Computed values

Within DFT-r2SCAN, Sc2MgAg2 (P4/mbm) is found to have a resistivity times mean free path along worst axis of 16.1 ×10⁻¹⁶ Ω m².